DFT results

Cu$_2$MoBr$_6$ (copper molybdenum bromide) in R$\bar{3}$, No. 148 | r2SCAN+rVV10 | volume of the conventional unit cell (hexagonal axes): 688.3 Å³ | number of atoms in the cell: 27
Ta$_2$MnCo$_3$ intermetallic in R$\bar{3}$m, No. 166 | r²SCAN | volume of the conventional unit cell (hexagonal axes): 231.5 Å³ | number of atoms in the cell: 18 | volume per atom: 12.86 Å³